Calculated properties

FeSc(AsO4)2 (space group I-4m2); r2SCAN+U; CV,m at 50 K: 28 J/(mol K); CV,m at 100 K: 90 J/(mol K); CV,m at 200 K: 174 J/(mol K); CV,m at 298 K: 217 J/(mol K); CV,m at 600 K: 270 J/(mol K); CV,m at 1000 K: 288 J/(mol K)